Calculated properties

DFT-r2SCAN gives D024 Al3Dy (partner: Mg(0001)) a work of adhesion to Mg(0001) by r2SCAN of 1.68 J/m².